Formula & Space group & System & Method & Remark & Result \\
\hline
Eu5In2Sb6 & No. 55 & - & r2SCAN+rVV10 & - & principal EFG component V_zz at the In site 6.44 ×10²¹ V/m²; EFG asymmetry parameter η at the In site 0.47; size of the In NMR quadrupolar coupling C_Q 120 MHz; position of the highest-frequency peak in the indium NQR spectrum 19.7 MHz \\
CuSb(PO4)2 & C2/m & - & r²SCAN & - & crystallographic density D_x 3.71 g/cm³; ΔE vs. competing phases 62 meV atom⁻¹; cohesive energy per atom 4.83 eV atom⁻¹ \\
Cu2FeSn3S8 & R-3m & at 600 K & r²SCAN & - & frequency at which the normalised accumulated lattice thermal conductivity for 100 nm crystallites reaches 50% 46 cm⁻¹; frequency at which the normalised accumulated lattice thermal conductivity for 100 nm crystallites reaches 90% 135 cm⁻¹ \\
TlSbF6 & No. 166 & - & r2SCAN+rVV10 & - & K_0 27 GPa \\
Pb2ZrTiO6 & No. 160 & Mo-on-Pb substitution (Mo_Pb), site 3a at 0 0 0 & r2SCAN with HSE06 band edges & - & zero-phonon line (ZPL) for hole capture at q = +2 1.95 eV; PL band maximum ħω_max for radiative capture of a VBM hole in charge state +2 0.69 eV; emission FWHM at 300 K for hole capture in charge state +2 0.68 eV \\
HfTi2Pt4Sb4 & No. 121 & (001)-oriented surface, terminated by a half-occupied layer of Pt over Sb, from the bulk band edges & r²SCAN & - & CBM depth below vacuum 3.68 eV \\
PbSiC & No. 164 & - & PBEsol & doubtful: the cell is unstable against strain in DFT & elastic modulus C11 96.32 GPa; elastic modulus C12 40.28 GPa; elastic modulus C13 23.37 GPa; elastic modulus C33 86.89 GPa; elastic modulus C44 -15.77 GPa \\
CaYAgTe3 & No. 62 & at 300 K & r2SCAN+rVV10 & - & a-axis lattice thermal conductivity of a single 100 nm grain 0.59 W m⁻¹ K⁻¹; lattice thermal conductivity along the b axis within a single 100 nm grain 1.4 W m⁻¹ K⁻¹; c-axis lattice thermal conductivity of a single 100 nm grain 0.75 W m⁻¹ K⁻¹ \\
ScAlTiO5 & No. 15 & - & r²SCAN & - & calculated band gap 4.11 eV \\
Cs2SiB4O9 & C2 & - & r²SCAN & - & hole effective mass at 3° from the a* axis 6.2 m_e \\
melt-quenched amorphous Si0.75C0.25 (2.482 g/cm3) & - & - & r2SCAN+rVV10 & a learned potential made the glass & elastic modulus 151.489 GPa; mean nearest-neighbour bond distance 2.146 Å; ΔE_form 0.256 eV atom⁻¹; pressure (−Tr(σ)/3) -3.788 GPa \\
ZnB9N & No. 166 & - & r²SCAN & - & electron eff. mass (ab plane) 0.31 m_e; electron effective mass along c 0.26 m_e \\
Zr6N & No. 162 & - & r²SCAN & - & K_0 112 GPa \\
CuPd3Te6 & No. 146 & - & r²SCAN & - & calculated band gap 0.00 eV \\
MgCd3Te4 & No. 156 & +1% uniaxial strain along [1-100] & PBEsol & - & lowest zone-center optical phonon frequency (negative if imaginary) 23.17 cm⁻¹ \\
HfAg5 & No. 123 & - & TM & - & mean density of states in a window of roughly ±0.2 eV centred on E_F 0.555 states/eV per atom \\
single-layer MoSe2/Ru (11-20) & - & - & r2SCAN+rVV10 & - & rigid work of separation 1.68 J/m^2; interlayer distance 2.19 Å; contact work function 4.45 eV; vacuum level change (sheet-covered minus bare surface) 0.154 eV \\
orthorhombic KCdF3 & - & - & r²SCAN & - & frequency of the most intense Raman mode 178 cm⁻¹; percentage of the total Raman spectral area in the strongest line 23; Raman scattering efficiency of the most intense mode 3.8 ×10⁻⁹ per cm per sr; Raman efficiency (total) 17 ×10⁻⁹ per cm per sr; ⟨ε_∞⟩ 2.24 \\
Na3WO4F & No. 62 & - & r²SCAN & - & Na root mean square displacement (1D RMSD) at 0 K 0.066 Å; W root mean square displacement (1D RMSD) at 0 K 0.034 Å; O root mean square displacement (1D RMSD) at 0 K 0.070 Å; F root mean square displacement (1D RMSD) at 0 K 0.065 Å \\
GdYH2I4 & P-6m2 & - & r2SCAN+rVV10 shifted to the HSE06 gap & - & direct absorption onset at α = 1 μm⁻¹ 4.14 eV; calculated E_onset − E_g 0.48 eV; direct absorption onset at α = 10 μm⁻¹ 4.70 eV; 589 nm absorption coefficient due to k-conserving transitions 0.00 per μm; ideal PCE at 0.5 μm absorber thickness (direct transitions only) 0.0 % \\
In7Cr9S24 & No. 8 & - & r²SCAN & - & net magnetization 0.00 μ_B/atom \\
PtIn3Ga & No. 12 & - & r²SCAN & - & Ga 4s electron count per atom (filled states) 1.1; occupied Ga 4s band center relative to the Fermi level -6.43 eV; Ga 4p electron count per atom (filled states) 2.0; occupied Ga 4p band center relative to the Fermi level -3.66 eV \\
SrTiSi3O9 & P-6c2 & - & HSE06 & - & high-frequency relative permittivity 2.95; refractive index 1.72; Δn 0.047; sub-bandgap reflectance 0.070; clamped-ion polarisability 17.0 Å³ per formula unit \\
Ca3FeN3 & No. 63 & - & r²SCAN & - & a-axis hole effective mass 0.66 m_e; hole effective mass along c 4.1 m_e \\
RuPtO4 & I41md & - & PBEsol+DMFT & - & maximum PM-phase persistent d-shell moment 0.762 μB; maximum instantaneous local moment of a d shell 1.661 μB \\
GaP (100) (F-43m) on a ZnSnP2 (100) (I-42d) substrate, fit 3 & - & - & r2SCAN+rVV10 & - & shortest interfacial contact distance 2.34 Å \\
AsTeSe2 & No. 1 & - & r2SCAN+rVV10 & - & d_NN(As–Se) 2.40 Å; d_NN(Te–Se) 2.55 Å \\
Bi10Mo3O24 & C2 & interstitial H & r2SCAN with HSE06 band edges & - & zero-phonon line (ZPL) for hole capture at q = 0 2.72 eV; relaxation energy for hole capture in charge state 0 0.91 eV; average phonon energy for hole capture in charge state 0 71 meV; classical barrier height E_b for nonradiative h⁺ capture at q = 0 0.90 eV; PL band maximum ħω_max for radiative capture of a VBM hole in charge state 0 1.81 eV; emission FWHM at 300 K for hole capture in charge state 0 0.64 eV \\
Ca2FeO4 & No. 139 & - & r2SCAN+U & - & magnetic polarization J 0.56 T; spin polarization at E_F 100 % \\
Sr2LaNbO6 & P21/c & holes & HSE06 with spin–orbit coupling & The holes are so heavy that they may hop rather than move in bands, which the calculation assumes & thermoelectric power at 300 K and a carrier density of 1e+18 cm⁻³ 774 μV/K; thermoelectric power at 300 K and a carrier density of 1e+19 cm⁻³ 575 μV/K; thermoelectric power at 300 K and a carrier density of 1e+20 cm⁻³ 377 μV/K; thermoelectric power at 300 K and a carrier density of 1e+21 cm⁻³ 181 μV/K \\
Cd3SeS2 & No. 43 & N-on-S substitution (N_S), site 8a at 0 0 0.63, in the growth that favours it most & r2SCAN+rVV10 with HSE06 band edges & - & defect formation energy at the valence band maximum (q = +3) 3.19 eV; defect formation energy at the valence band maximum (q = +2) 3.16 eV; defect formation energy at the valence band maximum (q = 0) 3.33 eV; defect formation energy at the valence band maximum (q = -1) 3.90 eV \\
Mg5Au3 & No. 140 & - & r²SCAN & - & mean net atomic charge of Mg from Bader analysis 1.50 e; mean net atomic charge of Au from Bader analysis -2.50 e \\